Crystal & Symmetry & System & Theory & Remark & Result \\
\hline
LiSrBO3 & P21/c & - & r2SCAN & - & B a-axis RMS displacement at 298 K 0.088 angstrom; RMS atomic displacement (B, b axis, 298 K) 0.078 angstrom; rms displacement of B along c at 298 K 0.083 angstrom; O a-axis RMS displacement at 298 K 0.109 angstrom; RMS atomic displacement (O, b axis, 298 K) 0.092 angstrom; rms displacement of O along c at 298 K 0.099 angstrom \\
C$_{12}$H$_{11}$NO$_{2}$S$_{2}$ & P$\bar{1}$, triclinic & - & r2SCAN+rVV10 shifted to the HSE06 gap & - & direct absorption onset at α = 1 μm⁻¹ 3.60 eV; calculated onset–gap separation (E$_{onset}$ − E$_{gap}$) 0.06 eV; direct absorption onset at α = 10 μm⁻¹ 3.65 eV; linear absorption coefficient (direct transitions, 589 nm) 0.00 per μm; ideal solar conversion efficiency of a 0.5 micron thick PV cell without phonon-assisted absorption 0.9 % \\
Mn$_{3}$FeB$_{3}$C & Pm, monoclinic & +2.4% biaxial strain in the (001) plane, other dimensions held & r2SCAN & - & calculated energy gap 0.00 eV \\
Ti$_{2}$Ge$_{3}$Si & Pmma, orthorhombic & - & r2SCAN & - & plasma energy ħω_p along a 3.5 eV; ω$_{p}$ (E ∥ b) 3.3 eV; plasma energy along the c axis 1.9 eV \\
NbCo$_{2}$Rh & P4/mmm, tetragonal & - & r2SCAN & - & Co NQCC (absolute value) 43.6 MHz; position of the highest-frequency peak in the cobalt NQR spectrum 9.14 MHz; EFG tensor eigenvalue V$_{zz}$ for Rh -6.77 ×10²¹ V/m²; electric field gradient asymmetry η at the rhodium nucleus 0.00 \\
Zr$_{2}$IrCo$_{3}$ & R$\bar{3}$m, rhombohedral & - & HISS & without LO-TO splitting & highest phonon wavenumber at q = 0 (without LO–TO splitting) 320 cm^-1 \\
Sc$_{2}$SbS & Pnma, orthorhombic & - & r2SCAN & - & DOS at E$_{F}$ with SOC 0.36 per eV per atom \\
NaPd3Si2 & Imm2 & - & r2SCAN + SOC & The undoped crystal's own electrons and holes change the coefficient by 10 μV/K or more up to 10²¹ per cm³ at 300 K, up to 10²¹ at 600 K and up to 10²¹ at 900 K, and the second set's often at heavier doping and lower temperature too. Those values, of which some even have their sign reversed, hang on the overlap, and on giving electrons and holes the same relaxation time. HSE06 gives these bands no gap & undoped a-axis Seebeck coefficient at 300 K -17 μV K⁻¹; undoped a-axis Seebeck coefficient at 600 K -32 μV K⁻¹; undoped a-axis Seebeck coefficient at 900 K -40 μV K⁻¹; Seebeck tensor component S$_{bb}$ at 300 K without doping -10 μV K⁻¹; Seebeck tensor component S$_{bb}$ at 600 K without doping -16 μV K⁻¹; Seebeck tensor component S$_{bb}$ at 900 K without doping -22 μV K⁻¹ \\
WN & Cm & - & r2SCAN & - & C44 191 GPa; C55 206 GPa; C66 198 GPa; C15 4.6 GPa; C25 15.5 GPa; C35 4.4 GPa \\
CoInSn$_{2}$Te & P4/mmm, tetragonal & - & r2SCAN+rVV10 & - & band center ε_5s − E$_{F}$ of occupied Sn states -7.12 eV; n(Sn 5p) per atom summed over filled states 2.2; band center ε_5p − E$_{F}$ of occupied Sn states -3.50 eV; n(Te 5s) per atom summed over filled states 1.8; band center ε_5s − E$_{F}$ of occupied Te states -10.89 eV; n(Te 5p) per atom summed over filled states 4.4 \\
spinel ZnGa2O4 & Fd-3m & holes & HSE06 + SOC & - & Seebeck coefficient at 900 K and a carrier concentration of 1e+18 cm⁻³ 894 μV K⁻¹; Seebeck coefficient at 900 K and a carrier concentration of 1e+19 cm⁻³ 696 μV K⁻¹; Seebeck coefficient at 900 K and a carrier concentration of 1e+20 cm⁻³ 498 μV K⁻¹; Seebeck coefficient at 900 K and a carrier concentration of 1e+21 cm⁻³ 301 μV K⁻¹ \\
MgAlB$_{4}$ & P6/mmm, hexagonal & - & TM & - & density of states N(E) averaged over approximately E$_{F}$ ± 0.2 eV 0.114 states/eV per atom \\